Sn3Ge2C3 (Cmm2) by DFT-LDA => conventional cell volume (16 atoms) 282.8 Å³
NiLaBN (P4/nmm, No. 129) by SevenNet-l3i5 (machine-learned potential) => conventional cell volume (8 atoms) 104.5 Å³
Zr4PtSi4 (C2/m) by PET-OMat-S (machine-learned potential) => unit cell volume 313.0 Å³, number of atoms in the cell 18
Ca-Pt-In compound CaPtIn2 (Cmcm, No. 63) by r2SCAN meta-GGA => unit cell volume 362.4 Å³, number of formula units Z 4
Lu3InN4 (lutetium indium nitride) (P2/c, No. 13) by r2SCAN meta-GGA => unit cell volume 212.3 Å³, number of atoms in the cell 16
Pd5PbSi (palladium lead silicide) (R3m, No. 160) by DFT (PBE) => volume of the conventional unit cell (hexagonal axes) 360.7 Å³, number of atoms in the cell 21
MgCo2P2O8 (P2_1/c, No. 14) by r²SCAN+U => cell volume 319.8 Å³, number of formula units Z 2
Sc4InN5 (scandium indium nitride) (R-3m, No. 166) by r2SCAN meta-GGA => unit-cell volume (hexagonal axes) 348.8 Å³, number of atoms in the cell 30
HgCdAs4 (mercury cadmium arsenide) (F222, No. 22) by r²SCANh => volume of the conventional unit cell 611.3 Å³, number of formula units Z 4, volume per atom 25.47 Å³
TiPtPd (P4/nmm) by DFT (PBEsol) => unit cell volume 90.75 Å³, number of formula units Z 2
Na-Rh-Sn compound NaRh2Sn2 (P4/mbm, No. 127) by r2SCAN meta-GGA => volume of the unit cell (10 atoms) 182.6 Å³
Gd-Ir compound GdIr3 (R-3m, No. 166) by DFT (PBEsol) => volume of the unit cell (hexagonal axes, Z = 9) 626.5 Å³
CsKF2 (cesium potassium fluoride) (P4/mmm, No. 123) by DFT-LDA => volume of the conventional unit cell 85.50 Å³, number of formula units Z 1
Y2K2S3O (Pm, No. 6) by DFT (PBEsol) => conventional cell volume 186.5 Å³, number of formula units Z 1
C6H17NO2P2 (P-1, No. 2) by r²SCAN+rVV10 => volume of the conventional unit cell (56 atoms) 462.6 Å³, volume per atom 8.260 Å³
K3AuSe2 (R-3c) by r²SCAN+rVV10 => unit-cell volume (hexagonal axes, Z = 6) 1223 Å³
B33 NiZr (Cmcm, No. 63) by EAM (force field) (remark: doubtful: it relaxed to a cell whose proportions differ from the given one's by over 8%) => volume of the unit cell (8 atoms) 126.7 Å³
bcc chromium by AM05 (remark: doubtful) => unit-cell volume 21.98 Å³, number of atoms in the cell 2, volume per atom 10.99 Å³
Ba3Ru2P4 (barium ruthenium phosphide) (Immm, No. 71) by r2SCAN meta-GGA => unit cell volume (18 atoms) 452.0 Å³
SiGe5N8 (R-3m, No. 166) by SevenNet-0 (machine-learned potential) => unit cell volume (hexagonal axes) 418.0 Å³, number of atoms in the cell 42
ScZrIn (P63/mmc) by DFT (PBEsol) => conventional cell volume 130.5 Å³, number of atoms in the cell 6
ScInO3 (scandium indium oxide) (R-3, No. 148) by MACE-MPA-0+D3(BJ) (machine-learned potential) => volume of the conventional unit cell (hexagonal axes) 396.5 Å³, number of atoms in the cell 30
HoFe3C2 (P6/mmm) by DFT (PBEsol) => cell volume V (6 atoms) 59.33 Å³
RbLiCrO4 (rubidium lithium chromium oxide) (P31c, No. 159) by r2SCAN meta-GGA => volume of the unit cell (Z = 2) 229.0 Å³, volume per atom 16.36 Å³